formula	symmetry	method	unit cell volume [Å³]	number of formula units Z	volume per atom [Å³]
YCo2P2 (yttrium cobalt phosphide)	P4/nmm	r2SCAN meta-GGA	137.5	2	13.75